Calculations on S2Te in P41212, tetragonal with DFT (PBEsol) yield a cell volume of 301.4 Å³ and a number of formula units Z of 4.